r²SCAN gives Rb₂Li₂SnO₄ [C2/m, monoclinic] a Li quadrupolar coupling magnitude of 0.155 MHz, a highest zero-field quadrupole resonance frequency of the Li nuclei of 0.080 MHz, a V_zz(Sn) of 11.1 ×10²¹ V/m² and an asymmetry parameter of the electric field gradient at Sn of 1.
r²SCAN gives Ag₂PbGaF₈ [P2/m, monoclinic] a Ga quadrupolar coupling magnitude of 12.6 MHz and a highest zero-field quadrupole resonance frequency of the Ga nuclei of 6.53 MHz.
r2SCAN+rVV10 gives LiClO2 [P42/ncm] a Cl quadrupolar coupling magnitude of 106 MHz, a highest zero-field quadrupole resonance frequency of the Cl nuclei of 54.9 MHz, a V_zz(O) of 24.2 ×10²¹ V/m², an asymmetry parameter of the electric field gradient at O of 0.33, an O quadrupolar coupling magnitude of 15.0 MHz and a highest zero-field quadrupole resonance frequency of the O nuclei of 4.40 MHz.
r²SCAN predicts that SrTcMnP2 [I-4m2] has a Tc quadrupolar coupling magnitude of 7.90 MHz, a highest zero-field quadrupole resonance frequency of the Tc nuclei of 1.32 MHz, a V_zz(Mn) of 4.81 ×10²¹ V/m², an asymmetry parameter of the electric field gradient at Mn of 0.00, a Mn quadrupolar coupling magnitude of 38.4 MHz and a highest zero-field quadrupole resonance frequency of the Mn nuclei of 11.5 MHz.
r²SCAN predicts that Ba₁₄SrPd [Amm2, orthorhombic] has a Pd quadrupolar coupling magnitude of 45.0 MHz and a highest zero-field quadrupole resonance frequency of the Pd nuclei of 12.1 MHz.
r2SCAN+U predicts that NaCa₂PuO₆ [P2₁/c, monoclinic] has a Ca quadrupolar coupling magnitude of 3.07 MHz and a highest zero-field quadrupole resonance frequency of the Ca nuclei of 0.622 MHz.
r²SCAN gives Sr₃Co₄Si₄ [I4̄3m, cubic] a Co quadrupolar coupling magnitude of 9.15 MHz, a highest zero-field quadrupole resonance frequency of the Co nuclei of 1.96 MHz, a V_zz(Si) of -3.43 ×10²¹ V/m² and an asymmetry parameter of the electric field gradient at Si of 0.00.
r²SCAN predicts that Ca4Zr3TaN8 [R-3m] has a Ta quadrupolar coupling magnitude of 145 MHz and a highest zero-field quadrupole resonance frequency of the Ta nuclei of 31.0 MHz.